DFT results

Q: What does HSE06 hybrid DFT give for Mg₃CdB₈ in P6/mmm?
A: The volume of the unit cell is 118.6 Å³ and the number of atoms in the cell is 12.

Q: What does r2SCAN meta-GGA give for Rh₄IrCu in C2/m?
A: The conventional cell volume is 162.4 Å³, the number of atoms in the cell is 12 and the volume per atom is 13.53 Å³.